Computed values

ZnSnSbP (space group I212121, orthorhombic) / r²SCAN+rVV10 / phonon free energy F_ph(50 K): 31 meV/atom / phonon free energy F_ph(100 K): 26 meV/atom / phonon free energy F_ph(200 K): 4 meV/atom / phonon free energy F_ph(298 K): -27 meV/atom / phonon free energy F_ph(600 K): -168 meV/atom / phonon free energy F_ph(1000 K): -413 meV/atom
strontium lutetium oxide (SrLu2O4) (space group Pnma, orthorhombic) / r2SCAN / phonon free energy F_ph(50 K): 53 meV/atom / phonon free energy F_ph(100 K): 50 meV/atom / phonon free energy F_ph(200 K): 39 meV/atom / phonon free energy F_ph(298 K): 18 meV/atom / phonon free energy F_ph(600 K): -83 meV/atom / phonon free energy F_ph(1000 K): -275 meV/atom